Computed values

Task: estimate the r2SCAN result for CrRuAs2 (space group Pmn21).
Answer: main component V_zz of the EFG tensor at Cr 2.61 ×10²¹ V/m², Cr-site field-gradient asymmetry parameter 0.82, absolute value of the nuclear quadrupole coupling constant of chromium 9.45 MHz, highest nuclear quadrupole resonance frequency of chromium 5.23 MHz, main component V_zz of the EFG tensor at Ru -1.97 ×10²¹ V/m² and Ru-site field-gradient asymmetry parameter 0.99

Task: estimate the r2SCAN result for ZrFeAl (space group Imma).
Answer: main component V_zz of the EFG tensor at Al 1.37 ×10²¹ V/m², Al-site field-gradient asymmetry parameter 0.65, absolute value of the nuclear quadrupole coupling constant of aluminum 4.86 MHz and highest nuclear quadrupole resonance frequency of aluminum 1.36 MHz

Q: What does r2SCAN give for Rh4Ir5 (space group I4/mmm)?
A: The main component V_zz of the EFG tensor at Rh is -0.60 ×10²¹ V/m² and the Rh-site field-gradient asymmetry parameter is 0.47.

Q: What does r2SCAN give for Nb9Pt4Ga (space group I4/mcm)?
A: The main component V_zz of the EFG tensor at Ga is 6.65 ×10²¹ V/m², the Ga-site field-gradient asymmetry parameter is 0.00, the absolute value of the nuclear quadrupole coupling constant of gallium is 27.5 MHz and the highest nuclear quadrupole resonance frequency of gallium is 13.7 MHz.

Q: What does r2SCAN give for V7Ru6B8 (space group P6/m)?
A: The main component V_zz of the EFG tensor at Ru is -4.77 ×10²¹ V/m², the Ru-site field-gradient asymmetry parameter is 0.79, the absolute value of the nuclear quadrupole coupling constant of ruthenium is 53.1 MHz and the highest nuclear quadrupole resonance frequency of ruthenium is 14.5 MHz.

Task: estimate the r2SCAN result for ZnP (space group Pbca).
Answer: main component V_zz of the EFG tensor at Zn -5.63 ×10²¹ V/m², Zn-site field-gradient asymmetry parameter 0.65, absolute value of the nuclear quadrupole coupling constant of zinc 16.6 MHz, highest nuclear quadrupole resonance frequency of zinc 4.66 MHz, main component V_zz of the EFG tensor at P 6.26 ×10²¹ V/m² and P-site field-gradient asymmetry parameter 0.28

Q: What does r2SCAN give for Pr3WO6Cl3 (space group P63/m)?
A: The main component V_zz of the EFG tensor at W is -49.3 ×10²¹ V/m², the W-site field-gradient asymmetry parameter is 0.00, the main component V_zz of the EFG tensor at O is 3.75 ×10²¹ V/m², the O-site field-gradient asymmetry parameter is 0.84, the absolute value of the nuclear quadrupole coupling constant of oxygen is 2.32 MHz and the highest nuclear quadrupole resonance frequency of oxygen is 0.630 MHz.

Task: estimate the r2SCAN result for V5Ga2C3 (space group R-3m).
Answer: main component V_zz of the EFG tensor at Ga -12.7 ×10²¹ V/m², Ga-site field-gradient asymmetry parameter 0.00, absolute value of the nuclear quadrupole coupling constant of gallium 52.4 MHz and highest nuclear quadrupole resonance frequency of gallium 26.2 MHz

Task: estimate the r2SCAN+rVV10 result for Na4Bi3MnSe8 (space group R-3m).
Answer: main component V_zz of the EFG tensor at Bi 3.24 ×10²¹ V/m², Bi-site field-gradient asymmetry parameter 0.82, absolute value of the nuclear quadrupole coupling constant of bismuth 33.1 MHz, highest nuclear quadrupole resonance frequency of bismuth 5.20 MHz and main component V_zz of the EFG tensor at Mn -0.01 ×10²¹ V/m²

Q: What does r2SCAN+U give for InCrO4 (space group Cmcm)?
A: The main component V_zz of the EFG tensor at In is 5.03 ×10²¹ V/m², the In-site field-gradient asymmetry parameter is 0.50, the absolute value of the nuclear quadrupole coupling constant of indium is 93.9 MHz, the highest nuclear quadrupole resonance frequency of indium is 15.3 MHz, the main component V_zz of the EFG tensor at Cr is -7.02 ×10²¹ V/m² and the Cr-site field-gradient asymmetry parameter is 0.18.

Q: What does r2SCAN+rVV10 give for TlNbOCl4 (space group Pbca)?
A: The main component V_zz of the EFG tensor at O is -1.89 ×10²¹ V/m², the O-site field-gradient asymmetry parameter is 0.34, the absolute value of the nuclear quadrupole coupling constant of oxygen is 1.17 MHz and the highest nuclear quadrupole resonance frequency of oxygen is 0.344 MHz.

Q: What does r2SCAN+rVV10 give for C4H11NO2S (space group Pmn21)?
A: The main component V_zz of the EFG tensor at O is 12.2 ×10²¹ V/m², the O-site field-gradient asymmetry parameter is 0.14, the absolute value of the nuclear quadrupole coupling constant of oxygen is 7.56 MHz, the highest nuclear quadrupole resonance frequency of oxygen is 2.26 MHz, the main component V_zz of the EFG tensor at N is -8.81 ×10²¹ V/m² and the N-site field-gradient asymmetry parameter is 0.42.